Calculated properties

green phase Y211, 300 K | DFT-r2SCAN | median phonon MFP for thermal transport: 42 nm | median heat-carrier speed: 2.9 km s⁻¹ | κ-weighted median phonon relaxation time: 13 ps
PtSe$_{2}$O$_{5}$ (space group C2/c, #15), 300 K | r2SCAN+rVV10 | median phonon MFP for thermal transport: 25 nm | median heat-carrier speed: 1.8 km s⁻¹ | κ-weighted median phonon relaxation time: 14 ps
NbIrS4 (space group Pmn21), at 600 K | r2SCAN+rVV10 | median phonon MFP for thermal transport: 32 nm | median heat-carrier speed: 2.8 km s⁻¹ | κ-weighted median phonon relaxation time: 11 ps
iron oxide Fe$_{14}$O$_{15}$ (space group P$\bar{1}$, #2), 600 K | r2SCAN+U | median phonon MFP for thermal transport: 18 nm | median heat-carrier speed: 3.2 km s⁻¹ | κ-weighted median phonon relaxation time: 4.4 ps